DFT results

crystal & space group & functional & unit cell volume [Å³] & number of atoms in the cell \\
\hline
PdHfGe & P4/nmm & DFT-PBE & 111.1 & 6 \\